With DFT (r2SCAN), we obtain for τ7-Fe2Al3Si3 a largest phonon frequency in the Brillouin zone of 512 cm-1, an average phonon frequency of 286 cm-1, a Debye temperature from the mean lattice vibrational frequency of 549 K, a maximum phonon gap of 11 cm-1, a zero-point vibrational energy of 53.2 meV atom⁻¹ and a constant-volume specific heat (Cv, 298 K) of 0.608 J/(g K).